Calculated properties

[DFT-PBEsol] CoCrRhSe4 (space group Cm), spins up-up-down: mean distance to the nearest neighbour = 2.398 Å
[DFT-r2SCAN] RbNaMg2Sb2 (space group P4mm, No. 99), lattice parameters set to RbNaMg2As2 values: mean distance to the nearest neighbour = 2.985 Å, mean distance from the Sb site to its 4 nearest neighbours = 2.819 Å
[DFT-PBEsol] BaHg2 (space group Imma, No. 74), lattice parameters set to BaIn2 values: mean distance to the nearest neighbour = 3.151 Å, mean distance from the Hg site to its 4 nearest neighbours = 3.054 Å
[DFT-r2SCAN] ZrCu2Zn (space group Fm-3m, No. 225), (1 1 0) slab, 8.7 Å thick: mean distance to the nearest neighbour = 2.586 Å, distance between the film's outermost nuclei = 6.844 Å, shortest distance between two atoms = 2.529 Å